crystal & symmetry & theory & R(450 nm) [%] & R(550 nm) [%] & R(633 nm) [%] & R(650 nm) [%] \\
\hline
Y2IrPtSi4 & Amm2 & DFT (r2SCAN) & 44 & 50 & 51 & 52 \\
NiCo3Se8 & C2/m & r2SCAN+rVV10 & 51 & 50 & 50 & 51 \\
V3W & Fm-3m & DFT (r2SCAN) & 53 & 55 & 56 & 56 \\
SrRh2GeP & I4mm & DFT (r2SCAN) & 42 & 48 & 52 & 52 \\